Computed values

Task: estimate the r2SCAN meta-GGA result for tetragonal Mg₂Rh₅B₂P (P4/mbm, No. 127).
Answer: E above hull 0.0 meV per atom, atomization energy per atom 5.31 eV/atom, density of states at the Fermi level 0.41 per eV per atom, band value of the electronic specific heat coefficient 9.8 mJ/(mol K²) and ρ 8.27 g cm⁻³

Q: What does r2SCAN+rVV10 give for rhombohedral CrSeS (R3m, No. 160)?
A: The E above hull is 120 meV per atom, the atomization energy per atom is 3.88 eV/atom, the density of states at the Fermi level is 0.52 per eV per atom, the band value of the electronic specific heat coefficient is 3.69 mJ/(mol K²) and the ρ is 4.62 g cm⁻³.

Task: estimate the r2SCAN+rVV10 result for rhombohedral mercury tin arsenide HgSn₂As₂ (R3̄m, No. 166).
Answer: E above hull 93 meV per atom, atomization energy per atom 2.74 eV/atom, density of states at the Fermi level 0.29 per eV per atom, band value of the electronic specific heat coefficient 3.40 mJ/(mol K²), ρ 7.70 g cm⁻³ and SOC-corrected formation energy 0.018 eV/atom

Q: What does r2SCAN meta-GGA give for hexagonal rhodium niobium selenide RhNb₃Se₆ (P6₃22, No. 182)?
A: The E above hull is 26 meV per atom, the atomization energy per atom is 4.91 eV/atom, the density of states at the Fermi level is 0.45 per eV per atom, the band value of the electronic specific heat coefficient is 10.5 mJ/(mol K²) and the ρ is 7.13 g cm⁻³.

Task: estimate the r2SCAN meta-GGA result for rhombohedral intermetallic Mg₃Cu₈Ga (R3m, No. 160).
Answer: E above hull 46 meV per atom, atomization energy per atom 3.37 eV/atom, density of states at the Fermi level 0.42 per eV per atom, band value of the electronic specific heat coefficient 11.9 mJ/(mol K²) and ρ 6.56 g cm⁻³

Q: What does r2SCAN meta-GGA give for ScIn2 (I41/amd)?
A: The E above hull is 7 meV per atom, the atomization energy per atom is 3.40 eV/atom, the density of states at the Fermi level is 0.56 per eV per atom, the band value of the electronic specific heat coefficient is 3.96 mJ/(mol K²) and the ρ is 6.72 g cm⁻³.

Task: estimate the r2SCAN meta-GGA result for tetragonal intermetallic Sr₂AuAl₇ (P4̄m2, No. 115).
Answer: E above hull 44 meV per atom, atomization energy per atom 3.58 eV/atom, density of states at the Fermi level 0.23 per eV per atom, band value of the electronic specific heat coefficient 5.3 mJ/(mol K²), ρ 4.29 g cm⁻³ and SOC-corrected formation energy -0.371 eV/atom

Task: estimate the r2SCAN meta-GGA result for La2Pt4InSn (P-3m1).
Answer: E above hull 32 meV per atom, atomization energy per atom 5.55 eV/atom, density of states at the Fermi level 0.50 per eV per atom, band value of the electronic specific heat coefficient 9.36 mJ/(mol K²), ρ 12.15 g cm⁻³ and SOC-corrected formation energy -0.978 eV/atom

Q: What does r2SCAN meta-GGA give for GdAl2 (Fd-3m)?
A: The E above hull is 0.0 meV per atom, the atomization energy per atom is 4.30 eV/atom, the density of states at the Fermi level is 0.34 per eV per atom, the band value of the electronic specific heat coefficient is 2.40 mJ/(mol K²) and the ρ is 5.72 g cm⁻³.
In experiments on it, the density is 5.689 g/cm³ (X-ray density).

Q: What does r2SCAN+rVV10 give for La2RhAgBi4 (P-4m2)?
A: The E above hull is 85 meV per atom, the atomization energy per atom is 4.11 eV/atom, the density of states at the Fermi level is 0.61 per eV per atom, the band value of the electronic specific heat coefficient is 11.44 mJ/(mol K²), the ρ is 10.08 g cm⁻³ and the SOC-corrected formation energy is -0.639 eV/atom.

Task: estimate the r2SCAN meta-GGA result for tetragonal barium platinum phosphide BaPt₂P₂ (P4/nmm, No. 129).
Answer: E above hull 163 meV per atom, atomization energy per atom 4.92 eV/atom, density of states at the Fermi level 0.51 per eV per atom, band value of the electronic specific heat coefficient 6.05 mJ/(mol K²), ρ 9.47 g cm⁻³ and SOC-corrected formation energy -0.869 eV/atom

Q: What does r2SCAN meta-GGA give for TiTa5Nb6 (Immm)?
A: The E above hull is 26 meV per atom, the atomization energy per atom is 6.90 eV/atom, the density of states at the Fermi level is 1.47 per eV per atom, the band value of the electronic specific heat coefficient is 41.8 mJ/(mol K²), the ρ is 11.64 g cm⁻³ and the SOC-corrected formation energy is 0.018 eV/atom.

Q: What does r2SCAN meta-GGA give for monoclinic yttrium aluminum germanide Y₂Al₂Ge₃ (C2/m, No. 12)?
A: The E above hull is 16 meV per atom, the atomization energy per atom is 4.49 eV/atom, the density of states at the Fermi level is 0.55 per eV per atom, the band value of the electronic specific heat coefficient is 9.03 mJ/(mol K²) and the ρ is 5.01 g cm⁻³.

Q: What does r2SCAN meta-GGA give for hexagonal iron germanide Fe₂Ge (P6̄2m, No. 189)?
A: The E above hull is 107 meV per atom, the atomization energy per atom is 4.36 eV/atom, the density of states at the Fermi level is 0.40 per eV per atom, the band value of the electronic specific heat coefficient is 2.82 mJ/(mol K²) and the ρ is 8.17 g cm⁻³.

Q: What does r2SCAN meta-GGA give for orthorhombic intermetallic V₃Rh₂Pt₃ (Immm, No. 71)?
A: The E above hull is 34 meV per atom, the atomization energy per atom is 5.79 eV/atom, the density of states at the Fermi level is 0.65 per eV per atom, the band value of the electronic specific heat coefficient is 12.16 mJ/(mol K²), the ρ is 13.82 g cm⁻³ and the SOC-corrected formation energy is -0.539 eV/atom.

Task: estimate the r2SCAN meta-GGA result for orthorhombic intermetallic MnPd₅Au₂ (Pbam, No. 55).
Answer: E above hull 0.0 meV per atom, atomization energy per atom 4.07 eV/atom, density of states at the Fermi level 0.54 per eV per atom, band value of the electronic specific heat coefficient 10.24 mJ/(mol K²), ρ 13.12 g cm⁻³ and SOC-corrected formation energy -0.256 eV/atom

Q: What does r2SCAN meta-GGA give for Ta5Nb4Pd2 (C2/m)?
A: The E above hull is 53 meV per atom, the atomization energy per atom is 6.81 eV/atom, the density of states at the Fermi level is 0.74 per eV per atom, the band value of the electronic specific heat coefficient is 19.1 mJ/(mol K²), the ρ is 12.87 g cm⁻³ and the SOC-corrected formation energy is -0.108 eV/atom.

Task: estimate the r2SCAN meta-GGA result for Mn3CrS6 (R-3).
Answer: E above hull 72 meV per atom, atomization energy per atom 3.98 eV/atom, density of states at the Fermi level 0.36 per eV per atom, band value of the electronic specific heat coefficient 8.5 mJ/(mol K²) and ρ 3.72 g cm⁻³

Task: estimate the r2SCAN meta-GGA result for orthorhombic intermetallic VRhIr₂ (Ama2, No. 40).
Answer: E above hull 0.0 meV per atom, atomization energy per atom 6.61 eV/atom, density of states at the Fermi level 0.41 per eV per atom, band value of the electronic specific heat coefficient 3.88 mJ/(mol K²), ρ 16.37 g cm⁻³ and SOC-corrected formation energy -0.520 eV/atom

Task: estimate the r2SCAN+rVV10 result for Ba5PdI4 (C2/m).
Answer: E above hull 8 meV per atom, atomization energy per atom 3.52 eV/atom, density of states at the Fermi level 0.37 per eV per atom, band value of the electronic specific heat coefficient 8.8 mJ/(mol K²), ρ 5.18 g cm⁻³ and SOC-corrected formation energy -1.371 eV/atom

Q: What does r2SCAN meta-GGA give for DyCr2Ge2 (I4/mmm)?
A: The E above hull is 0.0 meV per atom, the density of states at the Fermi level is 0.41 per eV per atom, the band value of the electronic specific heat coefficient is 4.80 mJ/(mol K²), the ρ is 7.62 g cm⁻³ and the total mag. moment w/o 4f contribution is 0.00 μB per formula unit.

Task: estimate the r2SCAN meta-GGA result for tetragonal intermetallic Hf₄MoPd (P4/mmm, No. 123).
Answer: E above hull 90 meV per atom, atomization energy per atom 6.08 eV/atom, density of states at the Fermi level 1.16 per eV per atom, band value of the electronic specific heat coefficient 16.38 mJ/(mol K²), ρ 13.18 g cm⁻³ and SOC-corrected formation energy -0.216 eV/atom

Q: What does r2SCAN meta-GGA give for orthorhombic zirconium chromium boride ZrCrB₄ (Cmmm, No. 65)?
A: The E above hull is 0.0 meV per atom, the atomization energy per atom is 6.38 eV/atom, the density of states at the Fermi level is 0.22 per eV per atom, the band value of the electronic specific heat coefficient is 3.06 mJ/(mol K²) and the ρ is 5.70 g cm⁻³.

Q: What does r2SCAN meta-GGA give for orthorhombic intermetallic NbPdPt₆ (Fmmm, No. 69)?
A: The E above hull is 47 meV per atom, the atomization energy per atom is 5.96 eV/atom, the density of states at the Fermi level is 0.64 per eV per atom, the band value of the electronic specific heat coefficient is 12.16 mJ/(mol K²), the ρ is 18.45 g cm⁻³ and the SOC-corrected formation energy is -0.374 eV/atom.